Simulation summary

Ba3Sr9Al4O16F4 (P422)
functional: r²SCAN
shear modulus of elasticity: 61.4 GPa
Young's modulus (Y): 153 GPa
ν: 0.24
D$_{calc}$: 5.16 g cm⁻³
bulk modulus: 99.1 GPa
universal anisotropy: 0.08

Am$_{3}$NbO$_{6}$ (P2$_{1}$/c, No. 14)
functional: r2SCAN shifted to the HSE06 gap
static index of refraction (electronic only): 3.26
electronic contribution to the dielectric constant: 10.6
n at 589 nm: 3.04
birefringence Δn at long wavelengths: 0.769
Δn(589 nm): 0.615
threshold energy for direct absorption of 1 per micrometer: 1.06 eV

Au$_{2}$F$_{8}$Pt (P2$_{1}$/c, No. 14)
functional: r²SCAN
N$_{v}$ at 300 K: 5.5e+20 per cm³
valence-band separation E$_{v1}$ − E$_{v2}$ within the VBM spin channel: 0.00 eV
absolute energy difference between the majority- and minority-spin VBMs: 0.24 eV

CdC$_{7}$H$_{2}$O$_{6}$·3H$_{2}$O (P1, No. 1), electron transport
functional: r2SCAN + spin-orbit coupling
remark: The electrons are so heavy that they may hop rather than move in bands, which the calculation assumes
Seebeck coefficient α for a doping density of 1e+18/cm³ at 900 K: -786 μV/K
Seebeck coefficient α for a doping density of 1e+19/cm³ at 900 K: -588 μV/K
Seebeck coefficient α for a doping density of 1e+20/cm³ at 900 K: -389 μV/K
Seebeck coefficient α for a doping density of 1e+21/cm³ at 900 K: -184 μV/K

GeRh$_{6}$Sb$_{3}$Sr (P-6m2, No. 187)
functional: r²SCAN
main component V$_{zz}$ of the EFG tensor at Sr: -1.84 ×10²¹ V/m²
quadrupole asymmetry parameter for strontium: 0.00
unsigned quadrupole coupling constant (QCC) of Sr: 13.6 MHz
max. NQR freq. (Sr): 2.27 MHz
main component V$_{zz}$ of the EFG tensor at Ge: -1.24 ×10²¹ V/m²
quadrupole asymmetry parameter for germanium: 0.00

AsLiO$_{5}$Zr (C2/c, No. 15)
functional: SevenNet-0 (machine-learned potential)
lowest zone-center optical phonon frequency (negative if imaginary): -144.9 cm-1

Ge$_{13}$La$_{4}$Sr$_{3}$ (Cmcm, No. 63)
functional: GGA-PBEsol
volume: 24.1 Å³ per atom

B$_{2}$MoW (Amm2, No. 38)
functional: r²SCAN
plasma energy: 7.06 eV
r.m.s. Fermi speed: 7.00 ×10⁵ m/s
ρ$_{0λ}$ product: 7.34 ×10⁻¹⁶ Ω m²
smallest principal plasma frequency: 6.27 eV
highest plasma frequency ω$_{p}$ in any direction: 7.82 eV
product of bulk resistivity and mean free path (ρ$_{0λ}$) along the optimal axis: 5.75 ×10⁻¹⁶ Ω m²

CaHfNa$_{2}$Te$_{4}$ (P2/m, No. 10), under 2 GPa
functional: HSE06
largest Hf–ligand distance in the first coordination shell: 2.926 Å
ΔV/V$_{0}$: -5.671 %

C12H8CdI2N4O (P21)
functional: r2SCAN+rVV10
compression modulus: 13 GPa

CoSc$_{8}$Zn$_{2}$ (C2/m, No. 12)
functional: r²SCAN
magnetization M: 0.00 μB/atom

CoRe$_{2}$Sn$_{3}$ (Cmmm, No. 65)
functional: r²SCAN
remark: doubtful: the cells may be in different spin or electronic states, so their differences needn't come from the stated change
lowest zone-center optical phonon frequency (negative if imaginary): -104.7 cm-1

weberite-type La3TaO7 (Cmcm)
functional: r²SCAN
compression modulus: 131 GPa

BiNi$_{2}$Y$_{5}$ (I4/mcm, No. 140)
functional: r²SCAN
number of 6p electrons per bismuth atom in filled states: 3.8
centre of gravity of the occupied Bi 6p states with respect to the Fermi energy: -3.06 eV

Be$_{2}$N$_{2}$Sr (I4/mcm, No. 140)
functional: r²SCAN
dE_g/dP: 52.2 meV/GPa
theoretical derivative of the band gap with respect to ln V: -5.10 eV
theoretical a$_{V}$ (lowest direct gap): -4.79 eV
bulk modulus: 97.7 GPa

As$_{2}$Ba$_{2}$O$_{2}$Zn$_{3}$ (I4/mmm, No. 139)
functional: r²SCAN
conduction-band effective mass: 0.23 mₑ